Calculated properties

| Formula | Space group | Functional | Result |
|---|---|---|---|
| HfIrFeB2 | I-4m2 | MACE-MPA-0 (machine-learned potential) | unit cell volume (Z = 2) 112.6 Å³ |
| chalcopyrite ZnGeP2 | - | PBEsol, at 300 K with vibrations, on the crystal relaxed again in that | volume of the unit cell (16 atoms) 317.4 Å³ |